## Ge6CoNiAs6 (space group P2_1, no. 4)
GGA-PBE results
conventional cell volume (Z = 2): 542.9 Å³